Calculated properties

Formula & Space group & Case & Theory & Formation energy with Fermi level at valence band top (charge 0) [eV] & Formation energy with Fermi level at valence band top (charge -1) [eV] \\
\hline
As$_{2}$LaP$_{3}$ & P2$_{1}$/m, #11 & P-site C, site 4f at 0.38 0.59 0.02, in the growth that favours it most & r2SCAN with HSE06 band edges & 1.87 & 1.89 \\